## manganese hafnium nitride MnHfN₂ [No. 156], with the lattice vectors of ZnHfN₂
DFT-LDA results
remark: doubtful: the cell isn't fully relaxed
net magnetic moment μ: 0.27 Bohr magnetons per atom

## NaCuIn2Se4 [Ama2]
r²SCAN results
V/N: 27.5 Å^3/atom